DFT results

compound  space group  method  hull distance [meV atom⁻¹]  total density of states (TDOS) at E$_{F}$ [per eV per atom]  unrenormalised electronic heat capacity coefficient [mJ/(mol K²)]  density [g cm⁻³]
Sm$_{2}$Ru$_{3}$Ge$_{5}$  #72  r²SCAN  0.0  0.15  3.5  8.99